Task: estimate the r2SCAN meta-GGA result for TiTaGe$_{2}$Sb$_{2}$ [P4mm, #99].
Answer: 3d-projected local density of states at the Fermi level per eV per titanium atom 0.76, 5d-projected local density of states at the Fermi level per eV per tantalum atom 0.53, 4s-projected local density of states at the Fermi level per eV per germanium atom 0.013, 4p-projected local density of states at the Fermi level per eV per germanium atom 0.094, 5s-projected local density of states at the Fermi level per eV per antimony atom 0.011 and 5p-projected local density of states at the Fermi level per eV per antimony atom 0.14

Task: estimate the r2SCAN meta-GGA result for YCoIn$_{2}$ [Cmcm, #63].
Answer: 4d-projected local density of states at the Fermi level per eV per yttrium atom 0.79, 3d-projected local density of states at the Fermi level per eV per cobalt atom 0.78, 5s-projected local density of states at the Fermi level per eV per indium atom 0.026 and 5p-projected local density of states at the Fermi level per eV per indium atom 0.36

Task: estimate the r2SCAN meta-GGA result for La3Co2In4 [P-6].
Answer: 5d-projected local density of states at the Fermi level per eV per lanthanum atom 0.31, 4f-projected local density of states at the Fermi level per eV per lanthanum atom 0.040, 3d-projected local density of states at the Fermi level per eV per cobalt atom 0.35, 5s-projected local density of states at the Fermi level per eV per indium atom 0.013 and 5p-projected local density of states at the Fermi level per eV per indium atom 0.19

Task: estimate the r2SCAN meta-GGA result for CsCl-type SmRh.
Answer: 5d-projected local density of states at the Fermi level per eV per samarium atom 0.35 and 4d-projected local density of states at the Fermi level per eV per rhodium atom 0.64

Q: What does r2SCAN+rVV10 give for SrBi2As2 [R-3m]?
A: The 4d-projected local density of states at the Fermi level per eV per strontium atom is 0.11, the 6s-projected local density of states at the Fermi level per eV per bismuth atom is 0.023, the 6p-projected local density of states at the Fermi level per eV per bismuth atom is 0.34, the 4s-projected local density of states at the Fermi level per eV per arsenic atom is 0.049 and the 4p-projected local density of states at the Fermi level per eV per arsenic atom is 0.24.

Q: What does r2SCAN meta-GGA give for La3Ni7Ga2 [R-3m]?
A: The 5d-projected local density of states at the Fermi level per eV per lanthanum atom is 0.44, the 4f-projected local density of states at the Fermi level per eV per lanthanum atom is 0.059, the 3d-projected local density of states at the Fermi level per eV per nickel atom is 0.38, the 4s-projected local density of states at the Fermi level per eV per gallium atom is 0.014 and the 4p-projected local density of states at the Fermi level per eV per gallium atom is 0.29.

Q: What does r2SCAN meta-GGA give for WMo2 [Cmcm]?
A: The 5d-projected local density of states at the Fermi level per eV per tungsten atom is 0.34 and the 4d-projected local density of states at the Fermi level per eV per molybdenum atom is 0.44.

Q: What does r2SCAN meta-GGA give for ScZrF$_{6}$ [Fm$\bar{3}$m, #225]?
A: The 3d-projected local density of states at the Fermi level per eV per scandium atom is 0.80, the 4d-projected local density of states at the Fermi level per eV per zirconium atom is 2.17 and the 2p-projected local density of states at the Fermi level per eV per fluorine atom is 0.037.

Task: estimate the r2SCAN+rVV10 result for DyNpPo$_{4}$ [Imm2, #44].
Answer: 5d-projected local density of states at the Fermi level per eV per dysprosium atom 0.17, 6d-projected local density of states at the Fermi level per eV per neptunium atom 0.19, 5f-projected local density of states at the Fermi level per eV per neptunium atom 0.54 and 6p-projected local density of states at the Fermi level per eV per polonium atom 0.35

Task: estimate the r2SCAN meta-GGA result for Ca8Ir2In [C2].
Answer: 3d-projected local density of states at the Fermi level per eV per calcium atom 0.39, 5d-projected local density of states at the Fermi level per eV per iridium atom 0.20, 5s-projected local density of states at the Fermi level per eV per indium atom 0.027 and 5p-projected local density of states at the Fermi level per eV per indium atom 0.95

Task: estimate the r2SCAN+rVV10 result for ordered GeTe$_{0.5}$Se$_{0.25}$S$_{0.25}$ [Fmm2, #42].
Answer: 4s-projected local density of states at the Fermi level per eV per germanium atom 0.001, 4p-projected local density of states at the Fermi level per eV per germanium atom 0.002, 5s-projected local density of states at the Fermi level per eV per tellurium atom 0.00, 5p-projected local density of states at the Fermi level per eV per tellurium atom 0.006, 4p-projected local density of states at the Fermi level per eV per selenium atom 0.001 and 3p-projected local density of states at the Fermi level per eV per sulfur atom 0.001

Task: estimate the r2SCAN meta-GGA result for AgGaAl [I4mm, #107].
Answer: 4d-projected local density of states at the Fermi level per eV per silver atom 0.065, 4s-projected local density of states at the Fermi level per eV per gallium atom 0.13, 4p-projected local density of states at the Fermi level per eV per gallium atom 0.31 and 3p-projected local density of states at the Fermi level per eV per aluminum atom 0.28